Calculated properties

crystal  symmetry  functional  result  experimental value
Ca2As  #139  r²SCAN  plasmonic quality factor −ε1/ε2 at 633 nm 0.00; 633 nm reflectivity 28 %; daylight transmittance at a film thickness of 10 nm 62 %; polarization contrast in reflectance at 633 nm 7 points; mean imaginary relative permittivity ε″ due to interband transitions in the 800–2500 nm range 3.1; spectrally averaged (700–1350 nm) volume-normalised absorption of a small nanosphere in water 2.6 μm² per μm³  -
Tl4SiS4  I-4  r²SCAN+rVV10  ρ_calc 6.44 g cm⁻³; cohesive energy (E_coh) 3.49 eV per atom  Tl4SiS4 (monoclinic): density = 6.59 g/cm³ (calculated from lattice parameters, X-ray)
In2SeS  P3m1  HSE06@PBE  theoretical band gap Eg 1.26 eV  -
InNi2Zr2  #136  r²SCAN  cell volume per atom 17.1 Å3/atom  -